First-principles data

| compound | space group | method | result |
|---|---|---|---|
| HfNbCoSi2 | C2/m | r2SCAN meta-GGA | unit cell volume 295.6 Å³; number of formula units Z 4 |
| Ti4Ta2CN | P-3m1 | DFT-LDA | unit-cell volume 107.2 Å³; number of formula units Z 1 |
| In₄Al₂As₃Sb₃ | P3m1 | r2SCAN meta-GGA | cell volume V (Z = 1) 357.6 Å³ |
| Y₂NbReN₆ (yttrium niobium rhenium nitride) | P2₁ | r2SCAN meta-GGA | volume of the conventional unit cell (20 atoms) 244.8 Å³ |
| wurtzite indium(III) antimonide | P6₃mc | DFT (PBE) | volume of the conventional unit cell (4 atoms) 146.1 Å³; volume per atom 36.52 Å³ |
| Ga₂SeTe₂ | Imm2 | DFT (PBEsol) | cell volume (10 atoms) 288.7 Å³ |
| SrSc₂IrO₆ (strontium scandium iridium oxide) | P3̄m1 | r2SCAN meta-GGA | unit cell volume (10 atoms) 118.7 Å³ |
| lead titanium oxide (PbTiO₃) | P4mm | DFT-LDA | unit cell volume 60.25 Å³; number of atoms in the cell 5 |
| NiScRhO₅ (nickel scandium rhodium oxide) | Cc | r2SCAN+U | unit cell volume (32 atoms) 351.0 Å³; volume per atom 10.97 Å³ |
| hexagonal cadmium(II) sulfide | - | PET-OMat-S (machine-learned potential) | unit cell volume (4 atoms) 104.7 Å³; volume per atom 26.18 Å³ |
| CuSbS4 | C2/c | DFT-LDA | cell volume 526.6 Å³; number of atoms in the cell 24 |
| BaLuTe2 | R-3m | MACE-MPA-0 (machine-learned potential) | unit cell volume (hexagonal axes, 12 atoms) 415.2 Å³; volume per atom 34.60 Å³ |